Simulation summary

r2SCAN run on CGeSi₄Sn₂ (Cm, no. 8) finished: mean density of states in a window of roughly ±0.4 eV centred on E_F = 0.165 states/eV per atom, highest Γ-point phonon frequency of the simulation cell = 603.8 cm⁻¹
HSE06 run on ZrFeGa5 (P4/mmm), neutral Ga vacancy (12-fold site), 28-atom cell finished: mean density of states in a window of roughly ±0.4 eV centred on E_F = 0.298 states/eV per atom
mBEEF run on intermetallic Sc₂IrNi (Fm3̄m, no. 225) finished: mean density of states in a window of roughly ±0.4 eV centred on E_F = 0.516 states/eV per atom
HSE06 run on intermetallic LuAuAl (P31m, no. 157), indium atom occupying an aluminum lattice site (In_Al), 1 of 9 replaced finished: mean density of states in a window of roughly ±0.4 eV centred on E_F = 0.394 states/eV per atom
HSE06 run on Ga6N3P2As (Pm) finished: mean density of states in a window of roughly ±0.4 eV centred on E_F = 0.014 states/eV per atom
HSE06 run on GeIn₄STe₆ (P3̄m1, no. 164) finished: mean density of states in a window of roughly ±0.4 eV centred on E_F = 0.151 states/eV per atom
r2SCAN run on intermetallic Sc₂NiIn₈ (P4/mmm, no. 123), neutral scandium vacancy (V_Sc), 33 atoms per supercell finished: mean density of states in a window of roughly ±0.4 eV centred on E_F = 0.386 states/eV per atom
r2SCAN run on MoNbSe₂Te₂ (P6̄m2, no. 187), iron atom occupying a niobium lattice site (Fe_Nb), 1 of 4 replaced (remark: doubtful: a missing or small moment may come from starting with too little spin, or none) finished: mean density of states in a window of roughly ±0.4 eV centred on E_F = 0.407 states/eV per atom
WC+SOC run on Rh3Al (P4/mbm), on the lattice of Pd3Al finished: mean density of states in a window of roughly ±0.4 eV centred on E_F = 0.985 states/eV per atom
TM run on yttrium iridium germanide (YIrGe) (Pnma, no. 62) finished: mean density of states in a window of roughly ±0.4 eV centred on E_F = 0.418 states/eV per atom
HSE06 run on intermetallic MgLaCoAl₂ (P4/mmm, no. 123) (remark: doubtful: the average over energy may be far from the value at the Fermi level itself, and can even change the other way) finished: mean density of states in a window of roughly ±0.4 eV centred on E_F = 0.275 states/eV per atom
r2SCAN run on titanium ruthenium silicide (Ti₄Ru₅Si) (P4/mmm, no. 123), neutral antisite silicon on the ruthenium sublattice (Si_Ru) (site 3 of 3), 40 atoms per supercell finished: mean density of states in a window of roughly ±0.4 eV centred on E_F = 0.341 states/eV per atom